Computed values

compound  symmetry  theory  result
V4AlC3 MAX phase  P63/mmc  DFT (PBE)  total magnetic moment per formula unit 0.00 μB
Sr₂Ga₂O₅  Pbca, orthorhombic  HSE06 hybrid DFT  magnetic moment per formula unit 0.00 μB
RbYS₂  R-3m, rhombohedral  r2SCAN+rVV10  net magnetic moment 0.00 μB/formula unit
Bi3Nb12SbO36  Cm  r2SCANh  net magnetic moment 0.00 μB/formula unit
Rb₃Cu₅Se₅  Cmcm, orthorhombic  r2SCAN+rVV10  total spin moment 0.00 μB/formula unit
LiBiTe2  R-3m  r2SCAN+rVV10  magnetic moment per formula unit 0.00 μB
YIn₁₇Al₆O₃₆  P1, triclinic  r2SCAN meta-GGA  net magnetic moment 0.00 μB/formula unit
Ca2YFe3Sn2O12  P1  r2SCAN+U  total magnetic moment 0.00 μB per formula unit